Task: estimate the r²SCAN+rVV10 result for Y7C3OI6 (Pmma, no. 51).
Answer: ⟨q_Bader⟩(Y) 1.84 e, ⟨q_Bader⟩(C) -2.35 e, ⟨q_Bader⟩(O) -1.45 e and ⟨q_Bader⟩(I) -0.73 e

Task: estimate the r²SCAN result for Ir5Nb4Sb5 (I-4, no. 82).
Answer: ⟨q_Bader⟩(Nb) 1.44 e, ⟨q_Bader⟩(Ir) -1.40 e and ⟨q_Bader⟩(Sb) 0.25 e

Task: estimate the r²SCAN result for Ga3Ho (P63/mmc, no. 194).
Answer: ⟨q_Bader⟩(Ho) 1.40 e and ⟨q_Bader⟩(Ga) -0.47 e

Q: What does r²SCAN give for RhCuS2 (P21/m, no. 11)?
A: The ⟨q_Bader⟩(Cu) is 0.40 e, the ⟨q_Bader⟩(Rh) is 0.63 e and the ⟨q_Bader⟩(S) is -0.52 e.

Task: estimate the r²SCAN result for CoNb2Ti2 (I4/mmm, no. 139).
Answer: ⟨q_Bader⟩(Ti) 1.06 e, ⟨q_Bader⟩(Nb) -0.37 e and ⟨q_Bader⟩(Co) -1.38 e

Task: estimate the r²SCAN result for Sm3Si6N11 (P4bm, no. 100).
Answer: ⟨q_Bader⟩(Sm) 2.05 e, ⟨q_Bader⟩(Si) 3.19 e and ⟨q_Bader⟩(N) -2.30 e

Q: What does r²SCAN+rVV10 give for SnPbH2Cl8 (C2/m, no. 12)?
A: The ⟨q_Bader⟩(Pb) is 1.35 e, the ⟨q_Bader⟩(Sn) is 2.13 e, the ⟨q_Bader⟩(H) is 0.40 e and the ⟨q_Bader⟩(Cl) is -0.54 e.

Task: estimate the r²SCAN result for Sr2PdCu6Si (R-3m).
Answer: ⟨q_Bader⟩(Sr) 1.40 e, ⟨q_Bader⟩(Pd) -0.86 e, ⟨q_Bader⟩(Cu) -0.31 e and ⟨q_Bader⟩(Si) -0.06 e

Task: estimate the r²SCAN+rVV10 result for Ga3In6Br14 (P3, no. 143).
Answer: ⟨q_Bader⟩(In) 0.75 e, ⟨q_Bader⟩(Ga) 1.26 e and ⟨q_Bader⟩(Br) -0.59 e

Task: estimate the r²SCAN result for MgIrCuZn (F-43m).
Answer: ⟨q_Bader⟩(Mg) 1.60 e, ⟨q_Bader⟩(Ir) -1.69 e, ⟨q_Bader⟩(Cu) -0.22 e and ⟨q_Bader⟩(Zn) 0.31 e

Task: estimate the r²SCAN result for Sr2CuO2Cl (R-3m).
Answer: ⟨q_Bader⟩(Sr) 1.59 e, ⟨q_Bader⟩(Cu) 0.42 e, ⟨q_Bader⟩(O) -1.38 e and ⟨q_Bader⟩(Cl) -0.85 e

Task: estimate the r²SCAN result for Ag3La4 (I4/mmm, no. 139).
Answer: ⟨q_Bader⟩(La) 0.78 e and ⟨q_Bader⟩(Ag) -1.03 e

Q: What does r²SCAN give for InZnSc3 (Cmcm, no. 63)?
A: The ⟨q_Bader⟩(Sc) is 1.14 e, the ⟨q_Bader⟩(Zn) is -1.34 e and the ⟨q_Bader⟩(In) is -1.85 e.

Task: estimate the r²SCAN+rVV10 result for K2Nd2PaSe6 (C2/m).
Answer: ⟨q_Bader⟩(K) 0.82 e, ⟨q_Bader⟩(Nd) 1.88 e, ⟨q_Bader⟩(Pa) 2.11 e and ⟨q_Bader⟩(Se) -1.25 e

Task: estimate the r²SCAN result for AuTi4C2S (P-6m2, no. 187).
Answer: ⟨q_Bader⟩(Ti) 1.62 e, ⟨q_Bader⟩(Au) -1.11 e, ⟨q_Bader⟩(C) -2.04 e and ⟨q_Bader⟩(S) -1.29 e

Q: What does r²SCAN give for AgN3O4 (Pbca, no. 61)?
A: The ⟨q_Bader⟩(Ag) is 0.77 e, the ⟨q_Bader⟩(N) is 0.40 e and the ⟨q_Bader⟩(O) is -0.49 e.